First-principles data

1. LaTaS$_4$ (I4$_1$/amd, tetragonal), holes in the valence band: HSE06+SOC Seebeck coefficient at 600 K (doping 1e+18 per cm³) 695 μV/K, Seebeck coefficient at 600 K (doping 1e+19 per cm³) 497 μV/K, Seebeck coefficient at 600 K (doping 1e+20 per cm³) 301 μV/K, Seebeck coefficient at 600 K (doping 1e+21 per cm³) 118 μV/K